DFT results

- Ga3PdIr2 (space group P4/mmm): DFT-PBEsol elastic stiffness c33 247.0 GPa, elastic stiffness c44 53.33 GPa, Drude ħω_p (rms average over x, y and z) 5.807 eV, intraband plasma frequency ωp (E ∥ ab) 5.445 eV, free-carrier plasma energy in the c direction 6.469 eV, bulk resistivity × MFP, directional mean 13.06 10⁻¹⁶ Ω m²